Ba3In8Bi3 (Immm, No. 71) by r2SCAN+rVV10 → energy above hull 70 meV/atom, cohesive energy 3.02 eV/atom, states at Fermi level 0.32 per eV per atom, unenhanced Sommerfeld coefficient 10.6 mJ/(mol K²), density 7.45 g/cm³, formation energy with spin-orbit coupling -0.492 eV/atom